r²SCAN gives NiPt2Cu2 in C2/m a spontaneous magnetization of 0.21 T and a spin polarization at EF of -39 %. HSE gives VC in Cmcm (remark: doubtful: it includes the strain energy of another functional's geometry) a formation energy from the elements of -0.07 eV atom⁻¹. Experimentally, VC (NaCl type, Fm-3m) has a formation enthalpy of -0.529 eV/atom (298 K). AM05 predicts that CaHf2Pt3 in P4/mmm has a computed band gap of 0.00 eV. GGA-PBEsol predicts that the (11-20) surface of CoNi in P-6m2 (3.7 Å film) has a net magnetization of 1.35 μ_B/atom. r2SCAN + spin-orbit coupling gives Na2USn2S6 in C2/m a spin splitting ΔEVB of 0.00 meV, a spin-splitting parameter α of the valence band of 0.00 eV Å, a spin splitting of the conduction band of 0.00 meV and a spin-splitting coefficient αCB of 0.00 eV Å. PBEsol+DMFT gives KRuO3 in R-3 (under biaxial strain of +4.5% in the (0001) plane, other dimensions fixed) a maximum dynamically screened moment of a d shell in the paramagnetic state of 0.441 Bohr magnetons, a maximum equal-time d-shell moment of 1.774 Bohr magnetons and a quasiparticle mass enhancement 1/Z of 1.419. r²SCAN predicts that BaPt3Si in P4mm has a ratio of absorption cross-section to particle volume for a small sphere suspended in water at wavelengths of 400 to 700 nm of 16 μm²/μm³ and a ratio of absorption cross-section to particle volume for a small sphere suspended in water at wavelengths of 700 to 1350 nm of 4.2 μm²/μm³. r2SCAN+rVV10 with HSE06 band edges predicts that the Sb(0001)–ZrO2-ended BaZrO3(001) interface has a Schottky barrier height for electrons of 2.32 eV. r²SCAN predicts that FePt2 in Cmcm (remark: metallic, and in good metals electrons carry most of the heat) has a B/G of 2.69, a longitudinal speed of sound of 4.48 km s⁻¹, a transverse elastic wave velocity vt of 2.23 km s⁻¹, a mean acoustic wave velocity of 2.51 km s⁻¹, a Debye temperature TD of 306 K and a lower limit of lattice thermal conductivity of 0.84 W/(m·K). BEEF-vdW predicts that a Ga-on-Sn substitution in CaSnF6 in Fm-3m (1-in-4 replacement) has a total spin moment ms of the cell of 1 Bohr magnetons and a largest on-site spin moment of 0.143 Bohr magnetons. r²SCAN predicts that SrAu2F8 in I-4 has a frequency of the highest phonon mode of 654 cm-1, a maximum ωLO(Γ) of 641 cm-1, a first moment of the normalized phonon density of states of 262 cm-1, a Debye temperature θD from the average phonon frequency of 502 K, a width of the widest forbidden frequency range between phonon bands of 260 cm-1 and a zero-point energy (ZPE) of 48.7 meV per atom. r²SCAN predicts that TaW in Cmmm has a mass per unit volume of 18.05 g/cm³, an energy relative to the most stable decomposition products of 46 meV per atom, a cohesive energy Ec of 8.02 eV atom⁻¹ and a density of states at the Fermi level of 0.76 per eV per atom. r²SCAN predicts that SrFePuN3 in P21/m has a maximum spin moment within an atomic sphere of 3.46 Bohr magnetons. r²SCAN gives LaFeGa3 in Pm-3m a reflectivity (450 nm) of 46 %, a reflectivity (550 nm) of 48 %, a reflectivity (633 nm) of 52 % and a reflectivity (650 nm) of 53 %. r²SCAN gives Ac2BiH3 in C2/m an E above hull of 21 meV per atom, a cohesive energy Ec of 3.59 eV atom⁻¹, a mass per unit volume of 8.48 g/cm³ and a formation enthalpy with spin-orbit coupling of -0.856 eV atom⁻¹. GGA-PBEsol predicts that CaCdCu in P4/nmm has a K0 of 49 GPa. r²SCAN gives Sr5In2Al3Sn in P-6m2 an elastic stiffness C11 of 66.2 GPa, an elastic stiffness C12 of 21.9 GPa, an elastic stiffness C13 of 24.2 GPa, an elastic stiffness C33 of 64.5 GPa and an elastic stiffness C44 of 21.4 GPa. r²SCAN gives Ge2ON2 in Cmc21 an O quadrupolar coupling constant CQ (absolute value) of 7.49 MHz, a highest pure quadrupole resonance frequency of oxygen of 2.19 MHz, a N-site Vzz of -7.83 ×10²¹ V/m², a nitrogen electric field gradient (EFG) asymmetry parameter of 0.05, a N quadrupolar coupling constant CQ (absolute value) of 3.87 MHz and a highest pure quadrupole resonance frequency of nitrogen of 2.95 MHz. PBEsol+DMFT gives CoNi2Ge in P4/mmm (constrained to the CoNi2Sn lattice) a maximum dynamically screened moment of a d shell in the paramagnetic state of 0.898 Bohr magnetons, a maximum equal-time d-shell moment of 1.596 Bohr magnetons and a quasiparticle mass enhancement 1/Z of 2.358. r²SCAN predicts that the (010) surface of Mn5Fe in Cmmm has a surface formation energy of 1.84 J m⁻². r²SCAN gives Mg3Hg3S4Te2 in P3m1 (remark: doubtful: the gap is so narrow that the bands may be crossed or inverted) a computed band gap of 0.10 eV. r2SCAN+rVV10 shifted to the HSE06 gap gives FrAuSiS3 in C2/m a n∞ of 2.13, an ion-clamped dielectric constant of 4.56, a 589 nm refractive index of 2.22, a Δn (long-wavelength limit) of 0.230, a refractive-index anisotropy at 589 nm of 0.265 and a constringence of 19. r²SCAN gives Sc8CAs3Se4 in R-3m an avg. Bader vol. (Sc) of 11.0 Å^3, an avg. Bader vol. (C) of 21.0 Å^3, an avg. Bader vol. (As) of 28.8 Å^3 and an avg. Bader vol. (Se) of 29.3 Å^3. r2SCAN and r2SCAN+rVV10 predicts that SrP in P-62m has a static dielectric constant of 11.2. r²SCAN predicts that RbH5P2O8 in C2/c has a pressure coefficient of the band gap dE_g/dP of 176 meV/GPa, a computed bandgap volume deformation potential αV of -3.23 eV, a computed volume deformation potential of the minimum direct band gap of -3.56 eV and a bulk modulus −V(∂P/∂V) of 18.3 GPa. r²SCAN predicts that Ba2PtSn2 in C2/m has a ratio of absorption cross-section to particle volume for a small sphere suspended in water at wavelengths of 400 to 700 nm of 19 μm²/μm³ and a ratio of absorption cross-section to particle volume for a small sphere suspended in water at wavelengths of 700 to 1350 nm of 8.1 μm²/μm³. r²SCAN gives Ca2Mg2GeSi in P4mm (at 300 kelvin) a cutoff frequency for 50% of the phonon heat transport in 100 nm grains of 87 cm-1 and a cutoff frequency for 90% of the phonon heat transport in 100 nm grains of 197 cm-1. MACE-MPA-0 (machine-learned potential) gives In4NP2As in P3m1 a formation energy from the elements of -0.05 eV atom⁻¹. r2SCAN + spin-orbit coupling gives conduction-band electrons in Bi7O5F11 in C2 a Seebeck coefficient at 900 K and a carrier concentration of 1e+18 cm⁻³ of -743 uV/K, a Seebeck coefficient at 900 K and a carrier concentration of 1e+19 cm⁻³ of -544 uV/K, a Seebeck coefficient at 900 K and a carrier concentration of 1e+20 cm⁻³ of -347 uV/K and a Seebeck coefficient at 900 K and a carrier concentration of 1e+21 cm⁻³ of -155 uV/K. r²SCAN gives MoWGe2Si2 in C2/m a formation energy from the elements of -0.16 eV atom⁻¹. r2SCAN shifted to the HSE06 gap predicts that Ba2YCu5S6 in C2/m has a computed absorption threshold measured from the band-gap energy of 0.59 eV, an absorption threshold for vertical transitions at α = 10 μm⁻¹ of 3.06 eV, a direct absorption coefficient at 589 nm of 0.083 per μm and a photovoltaic efficiency limit of a 0.5 μm film from direct optical transitions of 11.4 %. r²SCAN gives La3Pd2Sn4 in C2/m a modulus of rigidity (G) of 31.5 GPa, a Young's modulus E of 82.6 GPa, a ν of 0.31, a mass per unit volume of 7.64 g/cm³, a bulk modulus −V(∂P/∂V) of 72.7 GPa and a universal elastic anisotropy index of 1.2.